Calculated properties

| crystal | space group | case | functional | result |
|---|---|---|---|---|
| sodium niobium nitride NaNb<sub>3</sub>N<sub>4</sub> | P-3m1 | - | r2SCAN meta-GGA | formation energy -1.05 eV/atom |
| HgCdS2 | Pna21 | interstitial H | DD-RSH-CAM | transition level above valence band (+1/0) 1.69 eV; transition level below conduction band (+1/0) 0.00 eV |